Calculated properties

1. CaSn₅Te₆ [C2/m], CB electrons: r2SCAN with spin–orbit coupling (remark: The undoped crystal's own electrons and holes change the coefficient by 10 μV/K or more up to 10¹⁸ per cm³ at 600 K and up to 10¹⁹ at 900 K, and the second set's often at heavier doping and lower temperature too. Those values hang on the gap, and on giving electrons and holes the same relaxation time. r2SCAN usually makes a gap too narrow. HSE06 gives these bands a gap of 0.51 eV) Seebeck coefficient (1e+18 cm⁻³ doping, 900 K) -17 μV K⁻¹, Seebeck coefficient (1e+19 cm⁻³ doping, 900 K) -318 μV K⁻¹, Seebeck coefficient (1e+20 cm⁻³ doping, 900 K) -266 μV K⁻¹, Seebeck coefficient (1e+21 cm⁻³ doping, 900 K) -118 μV K⁻¹